Compound	Symmetry	Method	CIE L*	Color coordinate a*	b* value	CIE 1976 a,b chroma
K-Au compound KAu5	P6/mmm	r2SCAN	78	-5	4	7
Y3ZrNi8	R3m	r2SCAN	83	3	6	6
Hf-Nb-Mn compound HfNb4Mn5	P4/mmm	r2SCAN	83	-1	1	1
Ti-V-Zn compound Ti2VZn	P4/mmm	r2SCAN	75	1	-1	2
Hf-In compound Hf2In3	Fdd2	r2SCAN	78	2	2	3
AlB2-type uranium disilicide	-	r2SCAN	79	0.00	4	4
Ca-Pd-Zn-Ga compound Ca2PdZn3Ga4	P-4m2	r2SCAN	85	4	14	14
Y5ZrP6	C2/m	r2SCAN	68	0.00	1	1
Hf-Ti-Rh-Ir compound HfTiRhIr	F-43m	r2SCAN	66	5	-6	8
Ca2Pd2AgAu5	P4/mbm	r2SCAN	76	3	5	6
calcium nickel palladium nitride Ca2NiPdN	P4/mmm	r2SCAN	78	3	-1	3
Hf6CoAs2	P-62m	r2SCAN	77	3	2	4
lutetium nickel boride LuNiB4	Pbam	r2SCAN	69	4	1	4
barium magnesium niobium oxide Ba2MgNbO6	Fm-3m	r2SCAN	35	-4	-6	7
gold antimonide Au2Sb	Cmcm	r2SCAN	88	1	7	7
Cu-Au-Ga compound Cu4Au5Ga2	C2/m	r2SCAN	85	4	6	7
bismuth rhodium sulfide BiRhS2	P3m1	r2SCAN+rVV10	75	1	1	1
Fe-Co-Ir compound FeCoIr2	I-4m2	r2SCAN	85	-1	-2	2
lanthanum copper germanide LaCu2Ge2	I4/mmm	r2SCAN	74	0.00	-1	1
Mg-Zn-Ga compound Mg4Zn2Ga5	P2/m	r2SCAN	94	0.00	4	4
simple cubic Bi	Pm-3m	r2SCAN+rVV10	99	0.00	0.00	0.00
Ge3 Rh4 Sb1 Y2	P-4m2	r2SCAN	75	3	8	8
tantalum carbide Ta3C	Pmmn	r2SCAN	77	1	1	1
Sc-Pd-Au-In compound Sc3PdAu2In3	P-62m	r2SCAN	79	1	8	8
Ti-Rh-Zn-Sn compound TiRh4Zn2Sn	P4/mmm	r2SCAN	78	-1	-1	1
Sr-Mg-Pd-Ga compound SrMgPd2Ga	I-4m2	r2SCAN	85	3	14	14
La-Ni-In compound LaNiIn	C2/m	r2SCAN	76	3	-2	4
Sc-Ag-In compound Sc2Ag4In	R-3m	r2SCAN	76	-2	3	3
P4 Se3 Y8	C2/m	r2SCAN	53	-1	-6	7
Ba-Al-Bi compound BaAlBi2	Cmcm	r2SCAN+rVV10	75	0.00	-1	1
Ir1 O1 Sb1 Y1	P4/nmm	r2SCAN	71	-4	2	4
La-Pd-Zn compound La2Pd2Zn3	C2/m	r2SCAN	82	-4	7	8